Computed values

Compound & Space group & Method & Result \\
\hline
Ru$_{2}$CuAl$_{3}$ & P4/mmm & r²SCAN & conventional cell volume (6 atoms) 79.15 Å³ \\
In$_{4}$Al$_{5}$Ga$_{3}$P$_{6}$As$_{6}$ & P1 & r²SCAN & conventional cell volume 558.7 Å³; number of atoms in the cell 24 \\
Ti$_{2}$Mo$_{2}$S$_{5}$Te$_{3}$ & P3m1 & r²SCAN+D3(BJ) & conventional cell volume 254.5 Å³; number of formula units Z 1; volume per atom 21.21 Å³ \\
ZrVBi & I4/mmm & r²SCAN+D3(BJ)-ATM & conventional cell volume 258.1 Å³; number of atoms in the cell 12; volume per atom 21.51 Å³ \\